Computed values

Cd2AuGaO4 (space group P-3m1) was studied in r2SCAN, where its conventional cell volume equals 112.1 Å³ and its number of atoms in the cell equals 8.
Within r2SCAN+rVV10, Ba2AcPaO6 (space group R-3) is found to have a conventional cell volume (hexagonal axes) of 550.8 Å³, a number of atoms in the cell of 30 and a volume per atom of 18.36 Å³.
Within r2SCAN+rVV10, CdBi2 (space group Pnnm) is found to have a conventional cell volume (6 atoms) of 182.9 Å³.
Within rVV10, Mn2Te (space group Cmcm) (remark: not the ground state; doubtful) is found to have a conventional cell volume of 238.5 Å³ and a number of atoms in the cell of 12.